Formula, Symmetry, Case, Theory, Remark, Result
LiNbTe₂, #194, -, LDA, -, hole conductivity effective mass (directional harmonic mean) 0.805 m_e
xenon (Xe), #229, -, HSE06+D3, doubtful, hole conductivity effective mass (directional harmonic mean) 2.028 m_e
BaGe₂O₃, #74, -, PBEsol, -, "hole conductivity effective mass (directional harmonic mean) 0.433 m_e; Voigt–Reuss–Hill shear modulus 14.33 GPa; Hill Young's modulus EH 38.82 GPa; νH 0.355; speed of sound (longitudinal, polycrystalline) 3.562 km s⁻¹"
Sn₂ZnO₃, #31, -, r2SCAN, -, hole conductivity effective mass (directional harmonic mean) 0.505 m_e
SrGe₂I₆, #12, -, SOGGA, doubtful, hole conductivity effective mass (directional harmonic mean) 0.841 m_e
Pb3Nb2O8, R-3m, -, r²SCAN+rVV10, -, hole conductivity effective mass (directional harmonic mean) 0.928 m_e
β-V2O5, P21/m, -, r²SCAN+D3(BJ), -, hole conductivity effective mass (directional harmonic mean) 2.353 m_e
C₉H₇N₃OSe, #2, -, rVV10, doubtful, hole conductivity effective mass (directional harmonic mean) 3.932 m_e
sulfur (S), #63, under an applied pressure of 1.5 GPa, TASK, -, hole conductivity effective mass (directional harmonic mean) 1.216 m_e
Ba₂GaTaO₆, #225, -, MS1, doubtful, hole conductivity effective mass (directional harmonic mean) 1.327 m_e
CuCoS₂, #11, -, TASK, -, hole conductivity effective mass (directional harmonic mean) 1.205 m_e
Ga2BPAs2, Imm2, +3% biaxial strain in the (001) plane, LDA, doubtful: the gap is so narrow that the bands may be inverted, hole conductivity effective mass (directional harmonic mean) 0.167 m_e